Simulation summary

* HfVCS (space group P-6m2, #187): PBEsol+DMFT coefficient of the T-linear term in the electronic heat capacity 6.232 mJ/(mol K²)
* DyTi2InGa3 (space group Fmm2), +5.4% shear strain between [001] and [010]: PBEsol+DMFT coefficient of the T-linear term in the electronic heat capacity 14.231 mJ/(mol K²)
* HfMoS3Te (space group P3m1, #156): PBEsol+DMFT coefficient of the T-linear term in the electronic heat capacity 7.236 mJ/(mol K²)
* HfPtNi4 (space group F-43m, #216): PBEsol+DMFT coefficient of the T-linear term in the electronic heat capacity 19.626 mJ/(mol K²)
* HfWTiN3 (space group P-3m1, #164): PBEsol+DMFT coefficient of the T-linear term in the electronic heat capacity 6.822 mJ/(mol K²)
* Zr2FeZn3 (space group R-3m, #166): PBEsol+DMFT coefficient of the T-linear term in the electronic heat capacity 23.988 mJ/(mol K²)
* Pd3In (space group Pm-3m): PBEsol+DMFT coefficient of the T-linear term in the electronic heat capacity 4.700 mJ/(mol K²)
* Ir2Ni8Zn(100) slab (space group C2/m, #12), 12.2-Å-thick slab: PBEsol+DMFT coefficient of the T-linear term in the electronic heat capacity 91.18 mJ/(mol K²)